First-principles data

Within the study of a defect (r2SCAN+rVV10, against HSE06's band edges), a P-on-S substitution (PS) in Li3AlS3 (C2/c, monoclinic) is found to have a defect formation energy E_f (E_F at midgap, most favorable chemical potentials) of 0.73 eV.
Within the study of a defect (r2SCAN, against HSE06's band edges), H in an interstitial position (H_i) in La2SeS2 (Pnma, orthorhombic) is found to have a defect formation energy E_f (E_F at midgap, most favorable chemical potentials) of 0.98 eV.